| Formula | Space group | Theory | Result |
|---|---|---|---|
| hexagonal indium mononitride | P-6m2, No. 187 | rev-vdW-DF2 | volume of the unit cell 27.27 Å³; number of atoms in the cell 2 |
| cubic NiRhGe | F-43m, No. 216 | PET-OMat-S (machine-learned potential) | unit cell volume 176.7 Å³; number of atoms in the cell 12 |
| SrLaSbTe | P4/mmm | r²SCAN+rVV10 | unit cell volume 143.0 Å³; number of formula units Z 1 |
| rhombohedral Al5Ag12Ca2 | R-3m, No. 166 | DFT (r2SCAN) | cell volume (hexagonal axes) 1066 Å³; number of atoms in the cell 57 |
| cubic Sr7NaGe8O24 | Pm-3m, No. 221 | DFT (r2SCAN) | unit cell volume (Z = 1) 437.2 Å³ |
| TaAs2 | C2/m | PET-OMAD-S (machine-learned potential) | volume of the conventional unit cell 212.5 Å³; number of formula units Z 4 |
| monoclinic niobium monoboride | P21/m, No. 11 | r²SCAN+SOC | unit cell volume 45.67 Å³; number of atoms in the cell 4 |
| Ni2Cu3 | C2/m | hybrid DFT (HSE06) | volume of the conventional unit cell 112.6 Å³; number of formula units Z 2 |
| InAl4BN6 | P3m1 | DFT (PBE) | cell volume (Z = 1) 128.8 Å³; volume per atom 10.73 Å³ |
| MgZnO2 | Cm | DFT (PBE) | unit cell volume 196.3 Å³; number of formula units Z 4 |
| pyrite-type ruthenium diselenide | - | r²SCAN+rVV10 | unit-cell volume 210.7 Å³; number of formula units Z 4 |
| orthorhombic AuFr4Br3 | Cmmm, No. 65 | DFT (r2SCAN) | unit cell volume 826.1 Å³; number of atoms in the cell 16; volume per atom 51.63 Å³ |
| triclinic In2YKI2Cl4 | P1, No. 1 | PET-OMAD-S (machine-learned potential) | volume of the unit cell (10 atoms) 354.4 Å³; volume per atom 35.44 Å³ |
| MnFeGe | Pmmn | DFT (PBEsol) | volume of the unit cell 75.69 Å³; number of formula units Z 2 |
| monoclinic Sn7RhZn8Cu8Ag8Se32 | C2, No. 5 | r²SCAN+rVV10 | unit cell volume (128 atoms) 3069 Å³; volume per atom 23.98 Å³ |
| hexagonal SnRhLa | P-62m, No. 189 | DFT (r2SCAN) | unit cell volume (9 atoms) 207.3 Å³; volume per atom 23.03 Å³ |
| rhombohedral BiW3Hf3Sb | R3, No. 146 | PET-OMAD-S (machine-learned potential) | cell volume V (hexagonal axes, Z = 3) 448.5 Å³ |
| monoclinic SnGeSiN4 | P21/m, No. 11 | DFT (PBE) | cell volume (Z = 2) 186.7 Å³ |
| rhombohedral Al11Pd6Ca2 | R-3m, No. 166 | DFT (r2SCAN) | unit cell volume (hexagonal axes, Z = 3) 955.3 Å³ |
| tetragonal CoNaC4O4 | I-4m2, No. 119 | DFT (PBEsol) | conventional cell volume (Z = 2) 305.9 Å³; volume per atom 15.29 Å³ |
| 3C-SiC | F-43m | DFT-LDA | unit cell volume 81.62 Å³; number of formula units Z 4 |
| elemental silicon-III | - | PW91 | conventional cell volume 296.2 Å³; number of atoms in the cell 16 |
| LiAg2Si | Fm-3m | AM05 | volume of the conventional unit cell (Z = 4) 234.4 Å³ |
| tetragonal AlZrAu2 | P4/mmm, No. 123 | MS1 | cell volume (Z = 1) 69.59 Å³ |
| monoclinic Mo2S2SeTe | P21/m, No. 11 | DFT (PBEsol) | volume of the unit cell 252.2 Å³; number of formula units Z 2; volume per atom 21.01 Å³ |
| tetragonal Cu2PS4 | I-42m, No. 121 | DFT (r2SCAN) | volume of the unit cell (14 atoms) 271.5 Å³ |
| orthorhombic SiGe | Pmm2, No. 25 | DFT (PBE) | volume of the conventional unit cell (8 atoms) 175.4 Å³ |
| La2Sn2Te | R-3m | DFT (PBEsol) | volume of the unit cell (hexagonal axes, Z = 3) 463.1 Å³ |
| hexagonal TiHfB4 | P6/mmm, No. 191 | MACE-MPA-0 (machine-learned potential) | conventional cell volume 56.02 Å³; number of formula units Z 1 |
| Mn3Co4 | R-3m | PET-OMat-S (machine-learned potential) | unit cell volume (hexagonal axes) 216.3 Å³; number of atoms in the cell 21; volume per atom 10.30 Å³ |
| W2Mo2CrN5 | P3m1 | PET-OMat-S (machine-learned potential) | unit cell volume 99.77 Å³; number of atoms in the cell 10 |
| chalcopyrite cadmium tin diarsenide | I-42d, No. 122 | hybrid DFT (HSE06) | cell volume (Z = 4) 452.5 Å³ |